With r²SCAN+rVV10, we obtain for monoclinic C8H15NO6 (P2_1, no. 4) a mean Bader basin volume (C) of 6.4 Å³, a mean Bader basin volume (H) of 5.0 Å³, a mean Bader basin volume (O) of 15.2 Å³ and a mean Bader basin volume (N) of 13.2 Å³.
With DFT-r2SCAN, we obtain for GdNiAl4 (Cmcm) a mean Bader basin volume (Gd) of 18.0 Å³, a mean Bader basin volume (Ni) of 27.6 Å³ and a mean Bader basin volume (Al) of 14.4 Å³.
Calculations on orthorhombic WTa2Si6 (C222, no. 21) with DFT-r2SCAN yield a mean Bader basin volume (Ta) of 13.5 Å³, a mean Bader basin volume (W) of 15.6 Å³ and a mean Bader basin volume (Si) of 14.0 Å³.
Calculations on rhombohedral Pt6Ba2SiAs (R-3m, no. 166) with DFT-r2SCAN yield a mean Bader basin volume (Ba) of 24.8 Å³, a mean Bader basin volume (Pt) of 23.0 Å³, a mean Bader basin volume (Si) of 10.1 Å³ and a mean Bader basin volume (As) of 15.4 Å³.
With DFT-r2SCAN, we obtain for tetragonal In8Mg4Ba (I4/mmm, no. 139) a mean Bader basin volume (Ba) of 29.2 Å³, a mean Bader basin volume (Mg) of 8.3 Å³ and a mean Bader basin volume (In) of 33.9 Å³.
Calculations on Na2NpTaN4 (P2/m) with DFT-r2SCAN yield a mean Bader basin volume (Na) of 8.4 Å³, a mean Bader basin volume (Np) of 15.7 Å³, a mean Bader basin volume (Ta) of 10.5 Å³ and a mean Bader basin volume (N) of 15.7 Å³.
Calculations on cubic InRhRuSc (F-43m, no. 216) with DFT-r2SCAN yield a mean Bader basin volume (Sc) of 9.8 Å³, a mean Bader basin volume (Ru) of 19.9 Å³, a mean Bader basin volume (Rh) of 19.8 Å³ and a mean Bader basin volume (In) of 15.9 Å³.
Calculations on hexagonal Na2CO3 (P6_3/mmc, no. 194) with DFT-r2SCAN yield a mean Bader basin volume (Na) of 8.7 Å³, a mean Bader basin volume (C) of 3.4 Å³ and a mean Bader basin volume (O) of 17.1 Å³.
With DFT-r2SCAN, we obtain for Sc2Zn2Ge3 (C2/m) a mean Bader basin volume (Sc) of 11.7 Å³, a mean Bader basin volume (Zn) of 15.6 Å³ and a mean Bader basin volume (Ge) of 24.8 Å³.
Calculations on orthorhombic ZnZr4C2 (Cmcm, no. 63) with DFT-r2SCAN yield a mean Bader basin volume (Zr) of 14.9 Å³, a mean Bader basin volume (Zn) of 24.1 Å³ and a mean Bader basin volume (C) of 15.6 Å³.
With DFT-r2SCAN, we obtain for triclinic AuCuF5 (P-1, no. 2) a mean Bader basin volume (Cu) of 8.5 Å³, a mean Bader basin volume (Au) of 18.5 Å³ and a mean Bader basin volume (F) of 13.7 Å³.
Calculations on triclinic CrGd6Si2S14 (P1, no. 1) with DFT-r2SCAN yield a mean Bader basin volume (Gd) of 16.6 Å³, a mean Bader basin volume (Cr) of 10.9 Å³, a mean Bader basin volume (Si) of 5.3 Å³ and a mean Bader basin volume (S) of 26.2 Å³.
Calculations on monoclinic Cl3AsF6 (P2_1/c, no. 14) with r²SCAN+rVV10 yield a mean Bader basin volume (As) of 5.0 Å³, a mean Bader basin volume (Cl) of 24.0 Å³ and a mean Bader basin volume (F) of 15.1 Å³.
With r²SCAN+rVV10, we obtain for Cs8Au3Br4Cl (R-3m) a mean Bader basin volume (Cs) of 40.5 Å³, a mean Bader basin volume (Au) of 50.6 Å³, a mean Bader basin volume (Br) of 48.2 Å³ and a mean Bader basin volume (Cl) of 41.4 Å³.
Calculations on monoclinic ScTlI4 (C2/m, no. 12) with r²SCAN+rVV10 yield a mean Bader basin volume (Tl) of 33.6 Å³, a mean Bader basin volume (Sc) of 11.6 Å³ and a mean Bader basin volume (I) of 47.3 Å³.
With r²SCAN+U, we obtain for triclinic SrCaCuP2O8 (P-1, no. 2) a mean Bader basin volume (Sr) of 17.1 Å³, a mean Bader basin volume (Ca) of 11.7 Å³, a mean Bader basin volume (Cu) of 9.9 Å³, a mean Bader basin volume (P) of 2.8 Å³ and a mean Bader basin volume (O) of 14.8 Å³.
With DFT-r2SCAN, we obtain for monoclinic IrNa2Fr2O4 (C2/m, no. 12) a mean Bader basin volume (Fr) of 35.2 Å³, a mean Bader basin volume (Na) of 8.5 Å³, a mean Bader basin volume (Ir) of 19.9 Å³ and a mean Bader basin volume (O) of 16.0 Å³.
With DFT-r2SCAN, we obtain for tetragonal SnAu4Sr2Si3 (P-4m2, no. 115) a mean Bader basin volume (Sr) of 18.2 Å³, a mean Bader basin volume (Au) of 25.4 Å³, a mean Bader basin volume (Sn) of 21.9 Å³ and a mean Bader basin volume (Si) of 17.4 Å³.
With DFT-r2SCAN, we obtain for orthorhombic SnPd2Ba (Pmmn, no. 59) a mean Bader basin volume (Ba) of 28.9 Å³, a mean Bader basin volume (Pd) of 24.0 Å³ and a mean Bader basin volume (Sn) of 26.9 Å³.
With DFT-r2SCAN, we obtain for La3PtSn3 (C2/m) a mean Bader basin volume (La) of 25.2 Å³, a mean Bader basin volume (Pt) of 28.5 Å³ and a mean Bader basin volume (Sn) of 32.6 Å³.
Calculations on triclinic C4H10CaN2O5 (P-1, no. 2) with r²SCAN+rVV10 yield a mean Bader basin volume (Ca) of 11.7 Å³, a mean Bader basin volume (C) of 6.3 Å³, a mean Bader basin volume (O) of 15.5 Å³, a mean Bader basin volume (N) of 13.6 Å³ and a mean Bader basin volume (H) of 4.1 Å³.
Calculations on Pt2As2O7 (Fd-3m) with DFT-r2SCAN yield a mean Bader basin volume (Pt) of 12.6 Å³, a mean Bader basin volume (As) of 12.4 Å³ and a mean Bader basin volume (O) of 10.7 Å³.
With r²SCAN+rVV10, we obtain for Ca4P2Te (I-42d) a mean Bader basin volume (Ca) of 14.4 Å³, a mean Bader basin volume (P) of 38.4 Å³ and a mean Bader basin volume (Te) of 43.9 Å³.
Calculations on triclinic Cu2C3S3 (P-1, no. 2) with DFT-r2SCAN yield a mean Bader basin volume (Cu) of 13.8 Å³, a mean Bader basin volume (C) of 9.2 Å³ and a mean Bader basin volume (S) of 20.9 Å³.
Calculations on tetragonal AgZr4Mg (P4/mmm, no. 123) with DFT-r2SCAN yield a mean Bader basin volume (Mg) of 11.6 Å³, a mean Bader basin volume (Zr) of 24.1 Å³ and a mean Bader basin volume (Ag) of 23.6 Å³.
Calculations on monoclinic InSe (C2/m, no. 12) with r²SCAN+rVV10 yield a mean Bader basin volume (In) of 24.4 Å³ and a mean Bader basin volume (Se) of 34.7 Å³.
With r²SCAN+rVV10, we obtain for rhombohedral SbAs2P (R3m, no. 160) a mean Bader basin volume (Sb) of 24.4 Å³, a mean Bader basin volume (As) of 21.9 Å³ and a mean Bader basin volume (P) of 21.9 Å³.
With DFT-r2SCAN, we obtain for tetragonal AuHfSc (P4mm, no. 99) a mean Bader basin volume (Sc) of 12.0 Å³, a mean Bader basin volume (Hf) of 22.1 Å³ and a mean Bader basin volume (Au) of 27.3 Å³.
Calculations on orthorhombic TmO2H2Cl (Pnma, no. 62) with r²SCAN+rVV10 yield a mean Bader basin volume (Tm) of 12.2 Å³, a mean Bader basin volume (O) of 12.6 Å³, a mean Bader basin volume (H) of 2.0 Å³ and a mean Bader basin volume (Cl) of 25.7 Å³.
Calculations on orthorhombic La2Se2S (Ibam, no. 72) with r²SCAN+rVV10 yield a mean Bader basin volume (La) of 22.1 Å³, a mean Bader basin volume (Se) of 36.6 Å³ and a mean Bader basin volume (S) of 27.5 Å³.
Calculations on monoclinic Zn2MgCs2S4 (C2/m, no. 12) with r²SCAN+rVV10 yield a mean Bader basin volume (Cs) of 34.1 Å³, a mean Bader basin volume (Mg) of 6.2 Å³, a mean Bader basin volume (Zn) of 12.7 Å³ and a mean Bader basin volume (S) of 30.3 Å³.
Calculations on monoclinic SnLa2Te (C2/c, no. 15) with r²SCAN+rVV10 yield a mean Bader basin volume (La) of 25.1 Å³, a mean Bader basin volume (Sn) of 45.3 Å³ and a mean Bader basin volume (Te) of 43.9 Å³.